DFT results

LaCmBr6 (space group P-6); GGA-PBEsol; unit-cell volume: 234.3 Å³; number of atoms in the cell: 8; volume per atom: 29.28 Å³
CoSnF6 (space group Fm-3m); GGA-PBEsol; volume of the unit cell (32 atoms): 504.9 Å³
Cs2PbSnI6 (space group P312); HSE06 hybrid DFT; cell volume V: 535.9 Å³; number of formula units Z: 1
GaAl3SbAs3 (space group R3m); PET-OMAD-S (machine-learned potential); unit cell volume (hexagonal axes): 581.1 Å³; number of atoms in the cell: 24
tetragonal LaC2 (space group I4/mmm); r2SCAN meta-GGA; conventional cell volume (Z = 2): 102.8 Å³
CoPt2NiSi4 (space group Pm); GGA-PBEsol; volume of the conventional unit cell: 105.9 Å³; number of atoms in the cell: 8; volume per atom: 13.24 Å³
Fe3Ge (space group Fm-3m); GGA-PBEsol; unit cell volume: 178.8 Å³; number of atoms in the cell: 16
NiIn2 (space group I4/mcm); DFT-LDA; cell volume V: 210.3 Å³; number of formula units Z: 4
rhodium diantimonide (space group P2_1/c); GGA-PBEsol; cell volume: 259.6 Å³; number of atoms in the cell: 12
1T-palladium ditelluride; rev-vdW-DF2; cell volume: 74.08 Å³; number of formula units Z: 1; volume per atom: 24.69 Å³
Hf3Os2Pd2 (space group I4/mmm); r2SCAN meta-GGA; volume of the conventional unit cell: 237.0 Å³; number of formula units Z: 2
MnNi2 (space group I4/mmm); rev-vdW-DF2 (remark: not the ground state); unit cell volume (Z = 2): 63.11 Å³; volume per atom: 10.52 Å³
Ti3Zn (space group I4/mmm); BEEF-vdW; unit cell volume: 130.6 Å³; number of formula units Z: 2
NaTiO(AsO4) (space group Cmme); r2SCAN meta-GGA; unit cell volume (Z = 4): 452.5 Å³
BiSb3SeTe5 (space group Cm); PBE+D3(BJ); volume of the unit cell (Z = 2): 622.1 Å³
alpha-tungsten monoboride; PET-OMAD-S (machine-learned potential); unit cell volume: 164.5 Å³; number of formula units Z: 8; volume per atom: 10.28 Å³
cobalt monogermanide (space group Pnma); r2SCAN meta-GGA; cell volume V: 104.4 Å³; number of atoms in the cell: 8
Co2Os2Ga (space group Cm); optPBE-vdW; unit cell volume: 129.1 Å³; number of formula units Z: 2
PtMg2 (space group Fm-3m); GGA-PBE; volume of the conventional unit cell: 247.5 Å³; number of atoms in the cell: 12
LaNiAs2 (space group P4/nmm); PET-OMat-S (machine-learned potential); unit cell volume: 163.7 Å³; number of formula units Z: 2
Ta3MoS7Se (space group P3m1); PBE+D3(BJ); volume of the unit cell (12 atoms): 225.2 Å³
ZrRu5Si4 (space group P4/mmm); SOGGA; cell volume: 131.0 Å³; number of formula units Z: 1
LaTeF (space group P-6m2); GGA-PBEsol; unit cell volume (Z = 1): 70.16 Å³
Cu4ScO8 (space group I-4); r2SCAN meta-GGA; cell volume: 283.1 Å³; number of formula units Z: 2
Cr2HfCN2 (space group P3m1); GGA-PBE; volume of the unit cell (6 atoms): 60.15 Å³
Ag2HgGeSe2Te2 (space group Fmm2); r2SCAN+D3(BJ)-ATM; unit cell volume: 928.1 Å³; number of atoms in the cell: 32; volume per atom: 29.00 Å³
Pb5Ge2Sn3 (space group Imm2); N12; volume of the unit cell: 727.1 Å³; number of formula units Z: 2
Hf2ZrV2O10 (space group R3m); PET-OMat-S (machine-learned potential); cell volume (hexagonal axes): 464.3 Å³; number of formula units Z: 3
Ti2TaCo (space group P4/mmm); EAM (force field); unit cell volume (4 atoms): 64.51 Å³
RhBiS (space group P2_13); r2SCAN meta-GGA; volume of the unit cell: 236.5 Å³; number of formula units Z: 4
Ga3AlSbN3 (space group Pm); GGA-PBEsol; unit cell volume: 125.1 Å³; number of formula units Z: 1
LaCoSi (space group P4/nmm); GGA-PBEsol; unit cell volume (Z = 2): 114.6 Å³